| crystal | symmetry | functional | result |
|---|---|---|---|
| orthorhombic BeThN2 | Cmc2_1, orthorhombic | r2SCAN+rVV10 | decomposition energy (negative if stable) 72 meV per atom |
| orthorhombic KNaTiO3 | Cmcm, orthorhombic | HSE06 hybrid DFT | calculated energy band gap 5.38 eV |